Calculated properties

Compound, Space group, System, Method, Remark, Result
W3MoS3Se5, "Pm, no. 6", "point defect Sb_Mo, 1/4 substitution", DFT (r2SCAN), -, calculated largest Eg near the Fermi energy 0.520 eV; calculated ε(lowest unoccupied) − ε(highest occupied) 0.000 eV
HoCuS2, Pnma, Cu on Ho's site, DD-RSH-CAM, further charges may be stable; 4f levels left out, transition level ε(−/2−) measured from the VBM 1.53 eV; transition level ε(−/2−) measured down from the CBM 1.50 eV